Q: What does HSE06+D3 give for half-Heusler HfPtSn?
A: The energy of formation is -1.2 eV per atom.